DFT results

The point defect As$_{\mathrm{i}}$ in 2H-Se$_2$W was studied in HSE06, where its lattice reorganization energy λ (e⁻ capture, initial q = 0) equals 0.03 eV, its E$_{em}$ (radiative e⁻ capture, initial charge 0) equals 0.99 eV and its photoluminescence linewidth at room temperature for recombination of a conduction-band electron with the defect in charge state 0 equals 0.09 eV.